DFT results

Ta4Cu3O12 [Im-3] was studied in r2SCAN, harmonic, at constant volume, where its isochoric heat capacity at 298 K from r2SCAN harmonic lattice dynamics equals 376 J/(mol K). ZnMgLa2S5 [Cmc21] was studied in DFT (r2SCAN), where its lattice vibrational entropy at 50 K equals 24.3 J/(mol K), its lattice vibrational entropy at 100 K equals 86.4 J/(mol K), its lattice vibrational entropy at 200 K equals 198.0 J/(mol K), its lattice vibrational entropy at 298 K equals 277.2 J/(mol K), its lattice vibrational entropy at 600 K equals 427.5 J/(mol K) and its lattice vibrational entropy at 1000 K equals 540.9 J/(mol K). cubic Laves phase Fe2La was studied in PBEsol+DMFT, where its γ equals 80.85 mJ/(mol K²). Within PBEsol+DMFT, Ti2InC [P63/mmc] is found to have a γ of 3.008 mJ/(mol K²). Mg2MnWO6 [R3] was studied in r2SCAN+U, where its lattice vibrational entropy at 50 K equals 8 J/(mol K), its lattice vibrational entropy at 100 K equals 36 J/(mol K), its lattice vibrational entropy at 200 K equals 108 J/(mol K), its lattice vibrational entropy at 298 K equals 175 J/(mol K), its lattice vibrational entropy at 600 K equals 323 J/(mol K) and its lattice vibrational entropy at 1000 K equals 444 J/(mol K). GaNiCoTi [F-43m] was studied in DFT (r2SCAN), where its hull distance equals 0.0 meV/atom, its atomization energy per atom equals 4.77 eV atom⁻¹, its electronic density of states at the Fermi level N(EF) equals 0.21 per eV per atom, its bare Sommerfeld coefficient equals 1.96 mJ/(mol K²) and its crystal density equals 7.82 g/cm3. Within DFT (PBEsol), GaV2 [I4/mmm] is found to have a minimum optical phonon frequency ω_min at the Γ point (imaginary modes negative) of 216.5 cm-1, an average linear CTE at room temperature of 8.062 10⁻⁶/K, a thermodynamic Grüneisen parameter γth at room temperature of 1.451, a heat capacity at room temperature under constant pressure of 70.74 J/(mol K) and a S(298.15 K) of 81.12 J/(mol K). Within PBEsol+DMFT, NbHf2N3 [Immm] is found to have a γ of 4.470 mJ/(mol K²). Y4AuGa12 [Im-3m] was studied in PET-MAD, by thermodynamic integration, where its m.p. (universal ML force field) equals 1066 K, its latent heat of fusion (universal MLIP) equals 265 kJ/mol and its relative volume change upon melting from a universal machine-learning interatomic potential equals 7.6 %. Within PBEsol+DMFT, Ti2S2SeTe [P3m1] is found to have a γ of 5.088 mJ/(mol K²). Within DFT (r2SCAN), Ti3Zn2Ga [P4/mmm] is found to have a hull distance of 32 meV/atom, an atomization energy per atom of 3.65 eV atom⁻¹, an electronic density of states at the Fermi level N(EF) of 0.41 per eV per atom, a bare Sommerfeld coefficient of 5.82 mJ/(mol K²) and a crystal density of 6.18 g/cm3. WVNbTaTe8 [Cm] ((100) plane strained biaxially by +4.5%, remaining dimensions unchanged) was studied in PBEsol+DMFT, where its γ equals 53.24 mJ/(mol K²). Ni5P [C2/m] was studied in DFT (r2SCAN), where its hull distance equals 61 meV/atom, its atomization energy per atom equals 4.67 eV atom⁻¹, its electronic density of states at the Fermi level N(EF) equals 0.91 per eV per atom, its bare Sommerfeld coefficient equals 12.84 mJ/(mol K²) and its crystal density equals 8.56 g/cm3. Within DFT (r2SCAN), Tb2GeB2O8 [Pbcn] is found to have a lattice vibrational entropy at 50 K of 13 J/(mol K), a lattice vibrational entropy at 100 K of 48 J/(mol K), a lattice vibrational entropy at 200 K of 127 J/(mol K), a lattice vibrational entropy at 298 K of 199 J/(mol K), a lattice vibrational entropy at 600 K of 372 J/(mol K) and a lattice vibrational entropy at 1000 K of 523 J/(mol K). Within r2SCAN, harmonic, Cd3BeTe4 [P-43m] is found to have a r2SCAN first phonon gap ω_top/ω_bottom (no gap = 1) of 2.25, an E_ZPE (r2SCAN) of 25.3 meV/atom and a harmonic vibrational entropy at 298 K from r2SCAN of 339.2 J/(mol K). Pd13Pt2 [P-1] was studied in DFT (r2SCAN), where its hull distance equals 3 meV/atom, its atomization energy per atom equals 4.32 eV atom⁻¹, its electronic density of states at the Fermi level N(EF) equals 1.33 per eV per atom, its bare Sommerfeld coefficient equals 46.8 mJ/(mol K²), its crystal density equals 13.08 g/cm3 and its heat of formation with spin-orbit effects included equals -0.015 eV atom⁻¹. Zn-substituted Au3In2 (6 of 12 Au sites) was studied in DFT (r2SCAN) (remark: it fails the test of stability), where its volumetric change from elements to compound equals 7.20 %, its formation enthalpy equals -0.162 eV/atom and its energy above the convex hull of competing phases equals 0.097 eV/atom. PbSe [P63/mmc] was studied in PET-OMAD-S (machine-learned potential), where its minimum optical phonon frequency ω_min at the Γ point (imaginary modes negative) equals 34.42 cm-1, its average linear CTE at room temperature equals 22.71 10⁻⁶/K, its linear thermal expansion coefficient perpendicular to the c axis at room temperature equals 22.98 10⁻⁶/K, its linear thermal expansivity along c at room temperature equals 22.16 10⁻⁶/K, its thermodynamic Grüneisen parameter γth at room temperature equals 2.150 and its heat capacity at room temperature under constant pressure equals 51.40 J/(mol K). Experimentally, PbSe (NaCl type, Fm-3m) has a Grüneisen parameter of 1.65. Experimentally, PbSe (cubic, Fm-3m) has a linear thermal expansion coefficient of 19.4 10⁻⁶/K (300 K) and a heat capacity of 50 J/(mol K) (single crystal). Experimentally, PbSe (rock-salt, Fm-3m) has a linear thermal expansion coefficient of 19.5 10⁻⁶/K (300 K). Within r2SCAN, harmonic, Ba2CuScO4 [P4/mmm] is found to have a r2SCAN first phonon gap ω_top/ω_bottom (no gap = 1) of 1.07, an E_ZPE (r2SCAN) of 48.9 meV/atom and a harmonic vibrational entropy at 298 K from r2SCAN of 220.0 J/(mol K). LiScSiO4 [Pnma] was studied in DFT (r2SCAN), where its lattice vibrational entropy at 50 K equals 2.8 J/(mol K), its lattice vibrational entropy at 100 K equals 17.5 J/(mol K), its lattice vibrational entropy at 200 K equals 62.3 J/(mol K), its lattice vibrational entropy at 298 K equals 104.3 J/(mol K), its lattice vibrational entropy at 600 K equals 202.3 J/(mol K) and its lattice vibrational entropy at 1000 K equals 284.9 J/(mol K). Al2RhIr [Fm-3m] was studied in PBEsol+DMFT, where its γ equals 3.484 mJ/(mol K²). Within DFT (r2SCAN), SnRh2La [P63/mmc] is found to have a hull distance of 39 meV/atom, an atomization energy per atom of 5.28 eV atom⁻¹, an electronic density of states at the Fermi level N(EF) of 0.56 per eV per atom, a bare Sommerfeld coefficient of 5.32 mJ/(mol K²), a crystal density of 9.10 g/cm3 and a heat of formation with spin-orbit effects included of -0.759 eV atom⁻¹. Pr(HCO2)3 [R3m] was studied in DFT (r2SCAN), where its isochoric molar heat capacity at 50 K equals 34 J/(mol K), its isochoric molar heat capacity at 100 K equals 95 J/(mol K), its isochoric molar heat capacity at 200 K equals 150 J/(mol K), its isochoric molar heat capacity at 298 K equals 176 J/(mol K), its isochoric molar heat capacity at 600 K equals 234 J/(mol K) and its isochoric molar heat capacity at 1000 K equals 274 J/(mol K). Within r2SCAN+rVV10, Ba2Ge2Se5 [Pnma] is found to have a lattice vibrational entropy at 50 K of 64.8 J/(mol K), a lattice vibrational entropy at 100 K of 161.1 J/(mol K), a lattice vibrational entropy at 200 K of 293.4 J/(mol K), a lattice vibrational entropy at 298 K of 378.0 J/(mol K), a lattice vibrational entropy at 600 K of 531.0 J/(mol K) and a lattice vibrational entropy at 1000 K of 645.3 J/(mol K). IrSrSi2 [Cmcm] was studied in DFT (r2SCAN), where its hull distance equals 29 meV/atom, its atomization energy per atom equals 5.30 eV atom⁻¹, its electronic density of states at the Fermi level N(EF) equals 0.41 per eV per atom, its bare Sommerfeld coefficient equals 3.84 mJ/(mol K²), its crystal density equals 7.10 g/cm3 and its heat of formation with spin-orbit effects included equals -0.731 eV atom⁻¹. Within PBEsol+DMFT, Ti2MgO4 [Cmcm] is found to have a γ of 9.121 mJ/(mol K²). Within PBEsol+DMFT, InZnTiHf [P4mm] is found to have a γ of 12.676 mJ/(mol K²). Sc2Ni2Zn [Immm] was studied in PBEsol+DMFT, where its γ equals 8.090 mJ/(mol K²). Within DFT (r2SCAN), Al2NiY [Cmmm] is found to have a hull distance of 77 meV/atom, an atomization energy per atom of 4.59 eV atom⁻¹, an electronic density of states at the Fermi level N(EF) of 0.60 per eV per atom, a bare Sommerfeld coefficient of 5.64 mJ/(mol K²) and a crystal density of 4.55 g/cm3. Within r2SCAN+rVV10, non-crystalline (PbO)0.5(ZrO2)0.5 (remark: a learned potential made the glass) is found to have a lattice vibrational entropy at room temperature of 3.13 k_B per atom and a zero-point vibrational energy of 55.2 meV/atom. PtTiZr2 [P4/mmm] was studied in DFT (r2SCAN), where its hull distance equals 83 meV/atom, its atomization energy per atom equals 6.00 eV atom⁻¹, its electronic density of states at the Fermi level N(EF) equals 0.78 per eV per atom, its bare Sommerfeld coefficient equals 7.32 mJ/(mol K²), its crystal density equals 9.12 g/cm3 and its heat of formation with spin-orbit effects included equals -0.562 eV atom⁻¹. AuAg3La [I4mm] was studied in DFT (r2SCAN), where its hull distance equals 56 meV/atom, its atomization energy per atom equals 3.52 eV atom⁻¹, its electronic density of states at the Fermi level N(EF) equals 0.41 per eV per atom, its bare Sommerfeld coefficient equals 4.80 mJ/(mol K²), its crystal density equals 9.84 g/cm3 and its heat of formation with spin-orbit effects included equals -0.334 eV atom⁻¹.